We ran DFT-r2SCAN on bradleyite (Na₃Mg(CO₃)(PO₄)) and found that its energy separation between the two highest valence bands is 0.00 eV.